First-principles data

Task: estimate the DFT-PBEsol result for SiGe (Ama2, orthorhombic).
Answer: unit cell volume 340.8 Å³ and number of atoms in the cell 16